Calculated properties

[r2SCAN meta-GGA] Zr5CuSb3 (space group P63/mcm): vibrational free energy (50 K) = 28 meV/atom, vibrational free energy (100 K) = 24 meV/atom, vibrational free energy (200 K) = 4 meV/atom, vibrational free energy (298 K) = -27 meV/atom, vibrational free energy (600 K) = -165 meV/atom, vibrational free energy (1000 K) = -408 meV/atom
[r²SCAN+rVV10] tetragonal V3Te2 (space group I4/mmm): vibrational free energy (50 K) = 29 meV/atom, vibrational free energy (100 K) = 25 meV/atom, vibrational free energy (200 K) = 5 meV/atom, vibrational free energy (298 K) = -26 meV/atom, vibrational free energy (600 K) = -164 meV/atom, vibrational free energy (1000 K) = -407 meV/atom